According to r²SCAN, a monoclinic Na₄MgGe₂Se₆(001) slab [C2] (top layer a half layer of Na, then Se) has a surface energy per unit area of 0.39 J m⁻².
At the r²SCAN level, a tetragonal Mg₂Au₃Zn(100) slab [P4/mmm] (top layer a half layer of Au, then Mg₂Zn) shows a surface energy per unit area of 1.21 J m⁻².
At the PET-MAD-S 1.6 (machine-learned potential) level, a tetragonal cadmium selenide(001) slab [P4₂/mnm] (t_film = 4.3 Å) shows a surface energy per unit area of 0.36 J m⁻².
At the GGA-PBEsol level, a triclinic Cu₆Zn₂Ge(11̄1) slab [P1̄] shows a surface energy per unit area of 1.17 J m⁻².